* Ba2Au3Ge (Pmm2): PBEsol+D3(BJ) (remark: doubtful: it relaxed to a cell whose proportions differ from the given one's by over 8%) near-Fermi-level density of states (DOS, window half-width ≈ 0.2 eV) 0.467 states/eV per atom
* L12 Ni3Ge (Pm-3m), -1.5% biaxial strain in the (111) plane: PBEsol V/N 10.7 Å3/atom
* CaNi2TeO6 (R3): r2SCAN+U electron DOS mass mde 0.39 m_0, effective DOS Nc (T = 300 K) 6e+18 cm⁻³, gap to the next-higher conduction band in the same spin channel 0.94 eV, ΔE from CBM to opposite-spin CBM 0.02 eV, hole effective mass mh* 13 m_0, hole DOS effective mass 17 m_0
* ZnInAlS4 (I-4), at 600 K: r2SCAN a-axis phonon thermal conductivity κph 4.4 W m⁻¹ K⁻¹, lattice thermal conductivity along [010] 4.4 W m⁻¹ K⁻¹, c-axis phonon thermal conductivity kph 5.0 W m⁻¹ K⁻¹
* a-In2O3-GeO2 (45 mol% GeO2, balance In2O3): r2SCAN+rVV10 (remark: a learned potential made the glass) harmonic heat capacity at 100 K 0.175 J/(g K), harmonic heat capacity at 150 K 0.253 J/(g K), harmonic heat capacity at 200 K 0.313 J/(g K), harmonic heat capacity at 250 K 0.358 J/(g K), harmonic heat capacity at 300 K 0.391 J/(g K), harmonic heat capacity at 400 K 0.433 J/(g K)
* C10H10Li2O8S2 (P21/c): r2SCAN+rVV10 E above hull 151 meV atom⁻¹, E_coh 4.88 eV per atom, volumetric mass density 1.73 g/cc
* MgZr4S8 (C2/m): r2SCAN PDOS(EF) of zirconium 4d orbitals per eV per atom of Zr 0.94, PDOS(EF) of sulfur 3p orbitals per eV per atom of S 0.11
* CaGe2VO7 (C2): r2SCAN+U stiffness matrix element C46 19.4 GPa
* Ba2Ir4In13 (Cmc2_1): r2SCAN formation energy per atom -0.43 eV per atom
* Sc5Co4Ni4Si2 (100) (I4_1/a): RPBE ΔE_N (RPBE) -1.44 eV
* Cr3C (Immm): HSE06 V/N 9.9 Å3/atom
* EuFe4Al8 (I4/mmm): r2SCAN frequency-pressure slope of the highest phonon mode 5.8 cm-1/GPa, Grüneisen parameter of the highest-frequency mode 1.62, minimum mode Grüneisen parameter γ_min (ω ≥ 50 cm-1) 0.78, B0 103 GPa
* Ba4Ir6O19 (I23): r2SCAN stiffness matrix element C11 213 GPa, stiffness matrix element C12 75.5 GPa, stiffness matrix element C44 38.0 GPa
* BeCd2SeTe2 (P3m1): LDA orientationally averaged effective hole mass (harmonic average) 0.173 m_0, Hill-averaged shear modulus GH 13.85 GPa, VRH Young's modulus 38.06 GPa, elastic stiffness constant C11 61.01 GPa, elastic stiffness constant C12 42.08 GPa
* Hf3Ni2CuAl3 (P-62m): r2SCAN ⟨V_Bader⟩(Hf) 14.4 Å³, ⟨V_Bader⟩(Ni) 21.1 Å³, ⟨V_Bader⟩(Cu) 23.6 Å³, ⟨V_Bader⟩(Al) 10.7 Å³
* IrBiSb (P2_1/c): r2SCAN volumetric mass density 12.19 g/cc, energy relative to competing phases -17 meV atom⁻¹, E_coh 4.25 eV per atom
* Hf2BiAs (P6_3/mmc): r2SCAN reflectance (λ = 450 nm) 48 %, reflectance (λ = 550 nm) 43 %, reflectance (λ = 633 nm) 42 %, reflectance (λ = 650 nm) 42 %
* Zn2Si (Fm-3m): HSE06 (remark: doubtful) near-Fermi-level density of states (DOS, window half-width ≈ 0.4 eV) 0.170 states/eV per atom
* BaWO3F2 (Pmmn): HSE06 ε_inf 3.15, wavenumber of the lowest optical phonon at the Γ point -20 cm-1, highest zone-centre phonon wavenumber with the longitudinal-optical (LO) correction 1019 cm-1
* chalcopyrite BeSiN2 (I-42d): LDA formation energy per atom -1.58 eV per atom
* Ag2Cr2TiS6 (P-31m): r2SCAN avg. spin mag. moment per Cr (own + induced) 3 μ_B
* AcAu3Si (I4mm): r2SCAN D(EF) with spin-orbit interaction 0.46 per eV per atom
* Ag4Au3Sn2 (C2/m): r2SCAN electron occupation of the 4d subshell per silver atom 9.9, silver 4d band centre (filled states only, Fermi level at zero) -4.77 eV, electron occupation of the 5d subshell per gold atom 9.7, gold 5d band centre (filled states only, Fermi level at zero) -4.61 eV, electron occupation of the 5s subshell per tin atom 1.7, tin 5s band centre (filled states only, Fermi level at zero) -7.18 eV
* C15H16BrNO5 (P-1): r2SCAN+rVV10 magnitude of e²qQ/h at the Br site 539 MHz, highest pure quadrupole resonance frequency of bromine 270 MHz